Simulation summary

* F7 La1 Pb2 (space group No. 79), element: F, temperature: 800, vacancies: 0: PET-MAD corrected by r2SCAN, by classical dynamics (remark: the mean slope of a curved Arrhenius plot) Arrhenius barrier E_act for F diffusion in the ideal crystal, by MD with a DFT-corrected force field 0.50 eV